Calculated properties

PtZr3Hf3Sb2 (space group P-62m, no. 189), +2% biaxial strain in the (0001) plane by MS-B86bl => V/N 21.9 Å³/atom